With hybrid DFT (HSE06), we obtain for trigonal HfMo₂O₈ [No. 163] a clamped-ion dielectric permittivity ε(∞) of 3.59, a refractive index of 1.89, an optical anisotropy Δn of 0.103, an electronic zero-frequency reflectivity R(0) of 0.095 and an optical polarizability of 18.4 Å³ per formula unit.
With DFT (r2SCAN), we obtain for elpasolite K₂NaInF₆ (remark: has imaginary modes) a clamped-ion dielectric permittivity ε(∞) of 2.00, a refractive index of 1.41, an optical anisotropy Δn of 0.000, an electronic zero-frequency reflectivity R(0) of 0.029, an optical polarizability of 9.28 Å³ per formula unit and a highest longitudinal-optic (LO) polar mode frequency of 538 cm⁻¹.
Calculations on Li₂Pt(OH)₆ [No. 147] with hybrid DFT (HSE06) yield a clamped-ion dielectric permittivity ε(∞) of 3.28, a refractive index of 1.81, an optical anisotropy Δn of 0.083, an electronic zero-frequency reflectivity R(0) of 0.083 and an optical polarizability of 11.2 Å³ per formula unit.
Calculations on Ca₃Sn₂O₇ [No. 36] with DFT (r2SCAN) yield a clamped-ion dielectric permittivity ε(∞) of 3.74, an ε_ion of 9.76, a refractive index of 1.93, an optical anisotropy Δn of 0.017, an electronic zero-frequency reflectivity R(0) of 0.101 and an optical polarizability of 17.8 Å³ per formula unit.
Calculations on Rb₂SiS₃ [No. 12] with r2SCAN and r2SCAN+rVV10 yield a clamped-ion dielectric permittivity ε(∞) of 3.30, an ε_ion of 3.16, a refractive index of 1.82, an optical anisotropy Δn of 0.125, an electronic zero-frequency reflectivity R(0) of 0.084 and an optical polarizability of 18.0 Å³ per formula unit.
Calculations on C₂H₄N₈O₂Zn [No. 15] with hybrid DFT (HSE06) yield a clamped-ion dielectric permittivity ε(∞) of 2.75, a refractive index of 1.66, an optical anisotropy Δn of 0.329, an electronic zero-frequency reflectivity R(0) of 0.061 and an optical polarizability of 14.5 Å³ per formula unit.
Calculations on Ag2FeInO4 [P-3m1] with hybrid DFT (HSE06) yield a clamped-ion dielectric permittivity ε(∞) of 5.34, a refractive index of 2.31, an optical anisotropy Δn of 0.125, an electronic zero-frequency reflectivity R(0) of 0.157 and an optical polarizability of 15.4 Å³ per formula unit.
Calculations on AgAlO₂ [No. 160] with hybrid DFT (HSE06) yield a clamped-ion dielectric permittivity ε(∞) of 4.66, a refractive index of 2.16, an optical anisotropy Δn of 0.116, an electronic zero-frequency reflectivity R(0) of 0.135 and an optical polarizability of 5.62 Å³ per formula unit.
With hybrid DFT (HSE06), we obtain for CuH₁₀C₁₀P₂O₂I [No. 5] a clamped-ion dielectric permittivity ε(∞) of 3.39, a refractive index of 1.84, an optical anisotropy Δn of 0.261, an electronic zero-frequency reflectivity R(0) of 0.088 and an optical polarizability of 33.3 Å³ per formula unit.
Calculations on Y₂NiF₈ [No. 12] with hybrid DFT (HSE06) yield a clamped-ion dielectric permittivity ε(∞) of 2.32, a refractive index of 1.52, an optical anisotropy Δn of 0.047, an electronic zero-frequency reflectivity R(0) of 0.043 and an optical polarizability of 10.4 Å³ per formula unit.
Calculations on Sc₂Ti₄O₉ [No. 9] with hybrid DFT (HSE06) yield a clamped-ion dielectric permittivity ε(∞) of 4.99, a refractive index of 2.23, an optical anisotropy Δn of 0.050, an electronic zero-frequency reflectivity R(0) of 0.146 and an optical polarizability of 22.8 Å³ per formula unit.
Calculations on MgZnGe₂O₆ [No. 15] with DFT (r2SCAN) yield a clamped-ion dielectric permittivity ε(∞) of 3.43, an ε_ion of 6.04, a refractive index of 1.85, an optical anisotropy Δn of 0.053, an electronic zero-frequency reflectivity R(0) of 0.089 and an optical polarizability of 11.8 Å³ per formula unit.
Calculations on CuPtTeO₆ [No. 15] with hybrid DFT (HSE06) yield a clamped-ion dielectric permittivity ε(∞) of 5.01, a refractive index of 2.24, an optical anisotropy Δn of 0.352, an electronic zero-frequency reflectivity R(0) of 0.146 and an optical polarizability of 13.9 Å³ per formula unit.
Calculations on Hg₃BeS₄ [No. 121] with DFT (r2SCAN) yield a clamped-ion dielectric permittivity ε(∞) of 7.93, an ε_ion of 11.5, a refractive index of 2.82, an optical anisotropy Δn of 0.053, an electronic zero-frequency reflectivity R(0) of 0.227 and an optical polarizability of 29.9 Å³ per formula unit.
With hybrid DFT (HSE06), we obtain for α-CdSO₄ a clamped-ion dielectric permittivity ε(∞) of 2.85, a refractive index of 1.69, an optical anisotropy Δn of 0.010, an electronic zero-frequency reflectivity R(0) of 0.066 and an optical polarizability of 6.70 Å³ per formula unit.
With hybrid DFT (HSE06), we obtain for Sr₂YSbO₆ [No. 225] a clamped-ion dielectric permittivity ε(∞) of 3.54, a refractive index of 1.88, an optical anisotropy Δn of 0.000, an electronic zero-frequency reflectivity R(0) of 0.094 and an optical polarizability of 15.7 Å³ per formula unit.